AgCrF5 in Immm, alternating spin-up and spin-down (110) planes
functional: DFT (PBEsol)
remark: doubtful: the average over energy may be far from the value at the Fermi level itself, and can even change the other way
density of states within about 0.4 eV of the Fermi energy: 0.631 states/eV per atom

InSb(110) deposited on YPtSb(110)
functional: r2SCAN+rVV10
work of separation: 1.57 J/m2
shortest interatomic distance across the interface: 2.80 Å
interface dipole potential step ΔV: 0.234 eV